Calculated properties

NiAu4S3 [Pm] by r2SCAN+rVV10 → unit cell volume (Z = 10) 1456 Å³, volume per atom 18.20 Å³
HfPtSi [P6$_3$mc, No. 186] by DFT-LDA → unit cell volume 97.61 Å³, number of atoms in the cell 6
Ti2N2O [Cmc21] by GGA-PBEsol → cell volume 325.4 Å³, number of formula units Z 4, volume per atom 16.27 Å³
wurtzite gallium mononitride by GGA-PBEsol → unit cell volume 45.48 Å³, number of formula units Z 2
CuAl2-type Zr$_2$Rh by r2SCAN meta-GGA → volume of the conventional unit cell 238.6 Å³, number of atoms in the cell 12
WS$_3$ (tungsten(VI) sulfide) [P4/nmm, No. 129] by PBE+D3(BJ) → unit cell volume (8 atoms) 226.5 Å³, volume per atom 28.31 Å³
beta-tridymite silicon(IV) oxide [P6$_3$/mmc, No. 194] by r2SCAN meta-GGA → conventional cell volume 202.8 Å³, number of formula units Z 4
Ga$_5$NPAs$_3$ [Cm, No. 8] by r2SCAN+D3(BJ)-ATM → cell volume 386.2 Å³, number of atoms in the cell 20